compound, symmetry, method, volume of the conventional unit cell (hexagonal axes) [Å³], number of atoms in the cell
TiMoVC2, R3m, PBE, 168.4, 15